1. Ba2MgC6O6N6 (R-3), O vacancy: r2SCAN with HSE06 band edges (remark: further charges may be stable) (+/2+) thermodynamic transition level above the valence band edge 0.71 eV, (+/2+) thermodynamic transition level below the conduction band edge 4.98 eV, (0/+) thermodynamic transition level above the valence band edge 2.28 eV, (0/+) thermodynamic transition level below the conduction band edge 3.41 eV, (-/0) thermodynamic transition level above the valence band edge 5.17 eV, (-/0) thermodynamic transition level below the conduction band edge 0.53 eV
2. double perovskite NaLaMgTeO₆, point defect V_O, on the 2e position, fractional coordinates 0.81, 0.25, 0.99: DD-RSH-CAM (remark: further charges may be stable; By its imaginary polar vibration the perfect crystal would distort at 0 K, and these numbers are for the undistorted form) (0/2+) thermodynamic transition level above the valence band edge 4.03 eV, (0/2+) thermodynamic transition level below the conduction band edge 2.46 eV
3. GeSb2Te4 (R3m), Sn on Sb's site, site 3a at 0 0 0.48: DFT-HSE06 (-/0) thermodynamic transition level above the valence band edge 0.00 eV, (-/0) thermodynamic transition level below the conduction band edge 0.40 eV
4. Tb2SiCl2 (P-3m1), P on Si's site: r2SCAN+rVV10 with HSE06 band edges (remark: Its formation energy is below zero at every Fermi level, so either the crystal takes up this defect in bulk, or a competing phase that would limit it isn't listed; 4f levels left out) (0/+) thermodynamic transition level above the valence band edge 0.18 eV, (0/+) thermodynamic transition level below the conduction band edge 0.01 eV
5. Zn₃Mo₂O₉ (P2₁/m, monoclinic), point defect V_Zn, on the 2e position, fractional coordinates 0.1, 0.25, 0.76: r2SCAN with HSE06 band edges (+/2+) thermodynamic transition level above the valence band edge 0.05 eV, (+/2+) thermodynamic transition level below the conduction band edge 4.44 eV, (2-/-) thermodynamic transition level above the valence band edge 1.75 eV, (2-/-) thermodynamic transition level below the conduction band edge 2.75 eV
6. InSbS (C2/m, monoclinic), point defect Hᵢ: DD-RSH-CAM (-/+) thermodynamic transition level above the valence band edge 1.09 eV
7. cubic Y2O3 (Ia-3), B on O's site: DFT-HSE06 (remark: further charges may be stable) (2+/3+) thermodynamic transition level above the valence band edge 3.56 eV, (2+/3+) thermodynamic transition level below the conduction band edge 2.10 eV, (0/2+) thermodynamic transition level above the valence band edge 4.25 eV, (0/2+) thermodynamic transition level below the conduction band edge 1.41 eV, (-/0) thermodynamic transition level above the valence band edge 4.41 eV, (-/0) thermodynamic transition level below the conduction band edge 1.25 eV
8. BeCdSn2As4 (I-4), C on As's site: DD-RSH-CAM (-/0) thermodynamic transition level above the valence band edge 0.02 eV, (-/0) thermodynamic transition level below the conduction band edge 0.84 eV
9. MgZn₃O₄ (Pmn2₁, orthorhombic), point defect N_O, position 2a, x/a = 0, y/b = 0.17, z/c = 0.62: DFT-HSE06 (0/+) thermodynamic transition level above the valence band edge 0.37 eV, (0/+) thermodynamic transition level below the conduction band edge 2.84 eV, (-/0) thermodynamic transition level above the valence band edge 1.88 eV, (-/0) thermodynamic transition level below the conduction band edge 1.32 eV
10. wolframite-type InNbO₄, point defect In_Nb: DFT-HSE06 (-/0) thermodynamic transition level above the valence band edge 1.19 eV, (-/0) thermodynamic transition level below the conduction band edge 3.69 eV, (2-/-) thermodynamic transition level above the valence band edge 1.40 eV, (2-/-) thermodynamic transition level below the conduction band edge 3.47 eV
11. SrGa₂Ge₂O₈ (P2₁/c, monoclinic), point defect Ga_Ge, on the 4e position, fractional coordinates 0.06, 0.08, 0.74: r2SCAN with HSE06 band edges (-/0) thermodynamic transition level above the valence band edge 2.06 eV, (-/0) thermodynamic transition level below the conduction band edge 3.09 eV
12. ZrSnF6 (P2/c), S on F's site, site 4g at 0.24 0.31 0.42: DFT-HSE06 (remark: further charges may be stable) (+/3+) thermodynamic transition level above the valence band edge 1.44 eV, (+/3+) thermodynamic transition level below the conduction band edge 3.58 eV, (0/+) thermodynamic transition level above the valence band edge 1.78 eV, (0/+) thermodynamic transition level below the conduction band edge 3.25 eV, (-/0) thermodynamic transition level above the valence band edge 1.92 eV, (-/0) thermodynamic transition level below the conduction band edge 3.11 eV
13. Ag₂W₂O₇ (P1̄, triclinic), point defect V_O, crystallographic site 2i, (x, y, z) = (0.17, 0.51, 0.7): r2SCAN with HSE06 band edges (remark: further charges may be stable) (0/2+) thermodynamic transition level above the valence band edge 1.91 eV, (0/2+) thermodynamic transition level below the conduction band edge 0.94 eV
14. beta-Si₃N₄, point defect Cᵢ: r2SCAN with HSE06 band edges (0/+) thermodynamic transition level above the valence band edge 2.30 eV, (0/+) thermodynamic transition level below the conduction band edge 3.47 eV
15. CaB₄S₇ (Pmn2₁, orthorhombic), point defect Sᵢ: r2SCAN with HSE06 band edges (+/2+) thermodynamic transition level above the valence band edge 0.67 eV, (+/2+) thermodynamic transition level below the conduction band edge 3.10 eV, (0/+) thermodynamic transition level above the valence band edge 1.18 eV, (0/+) thermodynamic transition level below the conduction band edge 2.60 eV, (2-/0) thermodynamic transition level above the valence band edge 3.60 eV, (2-/0) thermodynamic transition level below the conduction band edge 0.17 eV
16. SrGeO₃ (P1̄, triclinic), point defect Al_Ge, crystallographic site 2i, (x, y, z) = (0.24, 0.2, 0.86): r2SCAN with HSE06 band edges (0/+) thermodynamic transition level above the valence band edge 0.65 eV, (0/+) thermodynamic transition level below the conduction band edge 4.60 eV, (-/0) thermodynamic transition level above the valence band edge 1.53 eV, (-/0) thermodynamic transition level below the conduction band edge 3.72 eV
17. Cu2CdGeTe2Se2 (C2), N on Te's site: DFT-HSE06 (-/0) thermodynamic transition level above the valence band edge 0.04 eV, (-/0) thermodynamic transition level below the conduction band edge 0.75 eV
18. Sr₂NbN₃ (C2/c, monoclinic), point defect V_N, crystallographic site 8f, atomic coordinates (0.17, 0.34, 0.37): DD-RSH-CAM (remark: further charges may be stable) (2+/3+) thermodynamic transition level above the valence band edge 0.19 eV, (2+/3+) thermodynamic transition level below the conduction band edge 3.69 eV, (+/2+) thermodynamic transition level above the valence band edge 1.31 eV, (+/2+) thermodynamic transition level below the conduction band edge 2.57 eV, (0/+) thermodynamic transition level above the valence band edge 2.84 eV, (0/+) thermodynamic transition level below the conduction band edge 1.04 eV
19. 4H-SiC (P63mc), B on C's site next to vanadium (V, which isn't a vacancy) on Si's site: DFT-HSE06 (-/0) thermodynamic transition level above the valence band edge 2.06 eV, (-/0) thermodynamic transition level below the conduction band edge 1.08 eV, (2-/-) thermodynamic transition level above the valence band edge 2.88 eV, (2-/-) thermodynamic transition level below the conduction band edge 0.26 eV
20. 1T-HfSe₂ (P3̄m1, trigonal), point defect Al_Hf: DD-RSH-CAM (-/0) thermodynamic transition level above the valence band edge 0.01 eV, (-/0) thermodynamic transition level below the conduction band edge 1.24 eV
21. Al₂Ge₂O₇ (C2/c, monoclinic), point defect V_Ge: r2SCAN with HSE06 band edges (remark: further charges may be stable) (+/2+) thermodynamic transition level above the valence band edge 1.56 eV, (+/2+) thermodynamic transition level below the conduction band edge 4.06 eV, (0/+) thermodynamic transition level above the valence band edge 2.36 eV, (0/+) thermodynamic transition level below the conduction band edge 3.26 eV, (2-/0) thermodynamic transition level above the valence band edge 2.75 eV, (2-/0) thermodynamic transition level below the conduction band edge 2.88 eV
22. CuMgVO₄ (Cmcm, orthorhombic), point defect Zn_Cu: r2SCAN with HSE06 band edges (remark: further charges may be stable) (0/+) thermodynamic transition level above the valence band edge 1.63 eV, (0/+) thermodynamic transition level below the conduction band edge 1.01 eV
23. scheelite-type BaWO4 (I41/a), O vacancy: DFT-HSE06 (remark: further charges may be stable) (0/2+) thermodynamic transition level above the valence band edge 3.47 eV, (0/2+) thermodynamic transition level below the conduction band edge 2.84 eV, (-/0) thermodynamic transition level above the valence band edge 5.86 eV, (-/0) thermodynamic transition level below the conduction band edge 0.45 eV
24. chalcopyrite MgSnP₂, point defect Mg_Sn: DD-RSH-CAM (remark: further charges may be stable) (2-/-) thermodynamic transition level above the valence band edge 0.75 eV, (2-/-) thermodynamic transition level below the conduction band edge 1.50 eV